## zinc-blende InAs in F-43m, Zr on In's site, in the growth that favours it most
r²SCAN+rVV10 with HSE06 band edges results
remark: further charges may be stable
formation energy with Fermi level at valence band top (charge +1): 1.16 eV
formation energy with Fermi level at valence band top (charge 0): 1.58 eV

## diamond-cubic Ge in Fd-3m, Fe on Ge's site, in the growth that favours it most
r²SCAN with HSE06 band edges results
remark: further charges may be stable
formation energy with Fermi level at valence band top (charge 0): 2.10 eV
formation energy with Fermi level at valence band top (charge -1): 2.33 eV
formation energy with Fermi level at valence band top (charge -2): 3.00 eV
formation energy with Fermi level at valence band top (charge -3): 4.08 eV

## AgZn2AlSe4 in I-42m, Al vacancy, in the growth that favours it most
r²SCAN with HSE06 band edges results
remark: further charges may be stable
formation energy with Fermi level at valence band top (charge +1): 1.54 eV
formation energy with Fermi level at valence band top (charge 0): 2.08 eV
formation energy with Fermi level at valence band top (charge -1): 2.86 eV
formation energy with Fermi level at valence band top (charge -2): 4.15 eV
formation energy with Fermi level at valence band top (charge -3): 5.99 eV

## InGa2N3 in No. 36, Ga-on-In antisite (Ga_In), in equilibrium with the phases into which the crystal would decompose
r²SCAN with HSE06 band edges results
formation energy with Fermi level at valence band top (charge 0): 0.23 eV

## magnesia, Ti interstitial (Ti_i), in the growth that favours it most
r²SCAN with HSE06 band edges results
remark: further charges may be stable
formation energy with Fermi level at valence band top (charge +1): 6.81 eV
formation energy with Fermi level at valence band top (charge 0): 12.92 eV

## HgCd3S4 in No. 215, Cd-on-Hg antisite (Cd_Hg), in the growth that favours it most
r²SCAN+rVV10 with HSE06 band edges results
formation energy with Fermi level at valence band top (charge +2): 0.88 eV
formation energy with Fermi level at valence band top (charge 0): -0.09 eV

## BiRhS in P213, interstitial H, in the growth that favours it most
r²SCAN with HSE06 band edges results
formation energy with Fermi level at valence band top (charge +1): 0.89 eV
formation energy with Fermi level at valence band top (charge 0): 1.82 eV

## C16H10Cl4O6Zn in No. 2, O monovacancy (V_O), site 2i at 0.17 0.54 0.57, in equilibrium with the phases into which the crystal would decompose
r²SCAN+rVV10 with HSE06 band edges results
remark: Its formation energy is below zero at every Fermi level, so either the crystal takes up this defect in bulk, or a competing phase that would limit it isn't listed
formation energy with Fermi level at valence band top (charge 0): -0.32 eV

## olivine-type Mg2SiS4 in Pnma, N on S's site, site 4c at 0.07 0.25 0.74, in the growth that favours it most
r²SCAN with HSE06 band edges results
remark: further charges may be stable
formation energy with Fermi level at valence band top (charge +1): 2.77 eV
formation energy with Fermi level at valence band top (charge 0): 2.88 eV
formation energy with Fermi level at valence band top (charge -1): 3.82 eV

## Bi3Al5O12 in No. 230, N-on-O substitution (N_O), in the growth that favours it most
r²SCAN with HSE06 band edges results
remark: further charges may be stable
formation energy with Fermi level at valence band top (charge 0): 3.71 eV
formation energy with Fermi level at valence band top (charge -1): 4.82 eV

## alpha-Al2O3 in R-3c, Gd on Al's site, in the growth that favours it most
r²SCAN with HSE06 band edges results
formation energy with Fermi level at valence band top (charge -1): 11.66 eV
formation energy with Fermi level at valence band top (charge -2): 19.96 eV

## LiTiF5 in No. 15, F self-interstitial (F_i), in the growth that favours it most
r²SCAN with HSE06 band edges results
formation energy with Fermi level at valence band top (charge +1): -0.04 eV
formation energy with Fermi level at valence band top (charge 0): 1.74 eV
formation energy with Fermi level at valence band top (charge -1): 3.77 eV

## MgCdSe2 in No. 115, Li-on-Mg substitution (Li_Mg), in the growth that favours it most
r²SCAN+rVV10 with HSE06 band edges results
remark: further charges may be stable
formation energy with Fermi level at valence band top (charge +1): 1.11 eV
formation energy with Fermi level at valence band top (charge 0): 1.00 eV
formation energy with Fermi level at valence band top (charge -1): 1.63 eV

## GaAl2Sb3 in Cc, Al on Ga's site, in the growth that favours it most
r²SCAN+rVV10 with HSE06 band edges results
formation energy with Fermi level at valence band top (charge 0): 0.02 eV

## Cu2Al2TeS3 in No. 5, Te monovacancy (V_Te), in the growth that favours it most
r²SCAN with HSE06 band edges results
formation energy with Fermi level at valence band top (charge +2): 0.89 eV
formation energy with Fermi level at valence band top (charge +1): 2.26 eV
formation energy with Fermi level at valence band top (charge 0): 2.47 eV
formation energy with Fermi level at valence band top (charge -1): 4.17 eV
formation energy with Fermi level at valence band top (charge -2): 6.22 eV
formation energy with Fermi level at valence band top (charge -3): 9.30 eV

## W2MoSe2S4 in P-6m2, S vacancy, site 2h at 1/3 2/3 0.41, in the growth that favours it most
r²SCAN+rVV10 with HSE06 band edges results
remark: further charges may be stable
formation energy with Fermi level at valence band top (charge 0): 2.12 eV
formation energy with Fermi level at valence band top (charge -1): 3.32 eV
formation energy with Fermi level at valence band top (charge -2): 4.64 eV

## Cu2CdGeSe2S2 in No. 5, H interstitial (H_i), in the growth that favours it most
r²SCAN with HSE06 band edges results
formation energy with Fermi level at valence band top (charge +1): 0.92 eV
formation energy with Fermi level at valence band top (charge -1): 3.08 eV

## 2H-copper scandium oxide, N-on-O substitution (N_O), in the growth that favours it most
r²SCAN with HSE06 band edges results
remark: further charges may be stable
formation energy with Fermi level at valence band top (charge 0): 4.22 eV
formation energy with Fermi level at valence band top (charge -1): 5.02 eV

## Sr2TaN3 in No. 15, Sr self-interstitial (Sr_i), in the growth that favours it most
r²SCAN with HSE06 band edges results
remark: further charges may be stable
formation energy with Fermi level at valence band top (charge +2): -1.58 eV
formation energy with Fermi level at valence band top (charge +1): 0.81 eV
formation energy with Fermi level at valence band top (charge 0): 3.53 eV

## AgBS2 in No. 161, H interstitial (H_i), in the growth that favours it most
r²SCAN with HSE06 band edges results
formation energy with Fermi level at valence band top (charge +1): 0.33 eV
formation energy with Fermi level at valence band top (charge 0): 2.38 eV
formation energy with Fermi level at valence band top (charge -1): 2.70 eV

## AlN in P42/mnm, Mg on Al's site, in the growth that favours it most
r²SCAN with HSE06 band edges results
remark: further charges may be stable
formation energy with Fermi level at valence band top (charge 0): 2.16 eV
formation energy with Fermi level at valence band top (charge -1): 3.29 eV

## Ca4Bi2O in I4/mmm, N on O's site, in the growth that favours it most
r²SCAN+rVV10 with HSE06 band edges results
formation energy with Fermi level at valence band top (charge 0): 0.30 eV
formation energy with Fermi level at valence band top (charge -1): 0.31 eV

## Li5TlO4 in P42/nmc, Sn on Tl's site, in the growth that favours it most
r²SCAN with HSE06 band edges results
remark: further charges may be stable
formation energy with Fermi level at valence band top (charge +1): -1.22 eV

## WMoS4 in No. 187, Re-on-W substitution (Re_W), in the growth that favours it most
r²SCAN+rVV10 with HSE06 band edges results
formation energy with Fermi level at valence band top (charge +1): -0.01 eV
formation energy with Fermi level at valence band top (charge 0): 1.08 eV
formation energy with Fermi level at valence band top (charge -1): 2.75 eV

## clinocervantite (diantimony tetroxide), C-on-O substitution (C_O), site 8f at 0.19 0.45 0.68, in the growth that favours it most
r²SCAN with HSE06 band edges results
formation energy with Fermi level at valence band top (charge -2): 9.36 eV

## SrCF in C2/m, Cl on F's site, in the growth that favours it most
r²SCAN with HSE06 band edges results
formation energy with Fermi level at valence band top (charge 0): 1.12 eV
formation energy with Fermi level at valence band top (charge -1): 6.26 eV
formation energy with Fermi level at valence band top (charge -2): 11.69 eV

## Ba2CaTeO6 in No. 225, Eu-on-Ca substitution (Eu_Ca), in the growth that favours it most
r²SCAN with HSE06 band edges results
remark: further charges may be stable
formation energy with Fermi level at valence band top (charge +1): -3.13 eV
formation energy with Fermi level at valence band top (charge 0): 0.21 eV
formation energy with Fermi level at valence band top (charge -1): 5.25 eV
formation energy with Fermi level at valence band top (charge -2): 9.63 eV

## zircon-type ScAsO4 in I41/amd, N on O's site, in the growth that favours it most
r²SCAN with HSE06 band edges results
remark: further charges may be stable
formation energy with Fermi level at valence band top (charge +1): 2.07 eV
formation energy with Fermi level at valence band top (charge 0): 3.78 eV
formation energy with Fermi level at valence band top (charge -1): 6.46 eV

## H-lanthanum borate in No. 11, Be-on-B substitution (Be_B), in the growth that favours it most
r²SCAN with HSE06 band edges results
formation energy with Fermi level at valence band top (charge +1): 1.50 eV
formation energy with Fermi level at valence band top (charge 0): 1.86 eV
formation energy with Fermi level at valence band top (charge -1): 2.88 eV

## Cu2InGaO4 in No. 164, In-on-Ga antisite (In_Ga), in the growth that favours it most
r²SCAN with HSE06 band edges results
remark: Its formation energy is below zero at every Fermi level, so either the crystal takes up this defect in bulk, or a competing phase that would limit it isn't listed
formation energy with Fermi level at valence band top (charge 0): -0.30 eV

## CuAuIn2S4 in No. 42, Au monovacancy (V_Au), in the growth that favours it most
r²SCAN with HSE06 band edges results
formation energy with Fermi level at valence band top (charge +1): 0.86 eV
formation energy with Fermi level at valence band top (charge 0): 0.78 eV
formation energy with Fermi level at valence band top (charge -1): 0.94 eV

## wollastonite (CaSiO3) in P-1, F on O's site, site 2i at 0.24 0.63 0.52, in the growth that favours it most
r²SCAN with HSE06 band edges results
formation energy with Fermi level at valence band top (charge +1): -2.88 eV
formation energy with Fermi level at valence band top (charge 0): 2.52 eV
formation energy with Fermi level at valence band top (charge -1): 6.83 eV